Simulation summary

usovite (Ba2CaMgAl2F14) was studied in r2SCAN, where its 11 component of the elastic stiffness tensor in Voigt notation equals 115 GPa, its 12 component of the elastic stiffness tensor in Voigt notation equals 54.1 GPa, its 13 component of the elastic stiffness tensor in Voigt notation equals 41.2 GPa, its 22 component of the elastic stiffness tensor in Voigt notation equals 124 GPa, its 23 component of the elastic stiffness tensor in Voigt notation equals 44.3 GPa and its 33 component of the elastic stiffness tensor in Voigt notation equals 135 GPa. Within r2SCAN+rVV10, the TlInS2-III(0001) surface in P6_3/mmc, no. 194 (remark: may be polar) is found to have a surface energy of 0.78 J/m2. The (110) face of yttrium aluminum carbide (YAlC) in Cmcm, no. 63 (6.5 Å slab) was studied in r2SCAN+SOC (remark: doubtful: it includes the strain energy of another functional's geometry), where its surface energy equals 1.93 J/m2. Within r2SCAN, Cu2HgSiSeS3 in Cm, no. 8 is found to have an occupied Se 4p band center relative to the valence band maximum of -3.60 eV, a number of 3p electrons per sulfur atom in filled states of 4.8 and an occupied S 3p band center relative to the valence band maximum of -4.20 eV.